Simulation summary

[r2SCAN] RbAu3Sn4 (space group P4/mmm): total spin moment = 0.00 μB per formula unit
[WC] MnTi2SnO6 (space group R3) (remark: another spin order may be lower): total magnetization per formula unit = 5.0 μB